Computed values

r2SCAN gives Nb2PtGa (P21/m) a nearest neighbours (Pt–Ga) of 2.70 Å, a nearest neighbours (Nb–Ga) of 2.73 Å and a nearest neighbours (Nb–Nb) of 2.75 Å.

r2SCAN predicts that YScPdGa (Amm2, No. 38) has a nearest neighbours (Pd–Ga) of 2.74 Å, a nearest neighbours (Sc–Pd) of 2.86 Å and a nearest neighbours (Y–Pd) of 2.94 Å.

r2SCAN+U predicts that K4AgCu3F12 (I4/mmm, No. 139) has a nearest neighbours (Cu–F) of 1.86 Å, a nearest neighbours (Ag–F) of 2.04 Å and a nearest neighbours (K–F) of 2.91 Å.

r2SCAN+rVV10 gives K3Y3ZrSe8 (R-3m) a nearest neighbours (Zr–Se) of 2.73 Å, a nearest neighbours (Y–Se) of 2.85 Å and a nearest neighbours (K–Se) of 3.26 Å.

r2SCAN+rVV10 gives CeSnAsN (R-3m, No. 166) a nearest neighbours (Ce–N) of 2.27 Å and a nearest neighbours (Sn–As) of 2.71 Å.

r2SCAN+U gives Cu2Cd(SeO3)2Cl2 (C2/c) a nearest neighbours (Se–O) of 1.68 Å, a nearest neighbours (Cu–O) of 1.94 Å, a nearest neighbours (Cd–O) of 2.36 Å and a nearest neighbours (Cd–Cl) of 2.64 Å.

r2SCAN+rVV10 gives ordered LiTlSe1.5S0.5 (C2, No. 5) a nearest neighbours (Li–S) of 2.40 Å, a nearest neighbours (Li–Se) of 2.53 Å and a nearest neighbours (Tl–S) of 2.56 Å.

r2SCAN gives MgPdIn (I4mm, No. 107) a nearest neighbours (Mg–Pd) of 2.77 Å and a nearest neighbours (Pd–In) of 2.86 Å.

r2SCAN predicts that SrCeN2 (R-3m, No. 166) has a nearest neighbours (Ce–N) of 2.44 Å and a nearest neighbours (Sr–N) of 2.73 Å.

r2SCAN predicts that Ba2TaO3N (Cmcm, No. 63) has a nearest neighbours (Ta–N) of 1.98 Å, a nearest neighbours (Ta–O) of 2.02 Å and a nearest neighbours (Ba–O) of 2.74 Å.

r2SCAN gives Mg3CoPd2Sn3 (P-62m) a nearest neighbours (Co–Sn) of 2.62 Å, a nearest neighbours (Pd–Sn) of 2.78 Å and a nearest neighbours (Mg–Pd) of 2.86 Å.

r2SCAN predicts that HfNiCu (Cmmm) has a nearest neighbours (Cu–Cu) of 2.60 Å, a nearest neighbours (Ni–Cu) of 2.63 Å, a nearest neighbours (Hf–Cu) of 2.65 Å and a nearest neighbours (Hf–Ni) of 2.66 Å.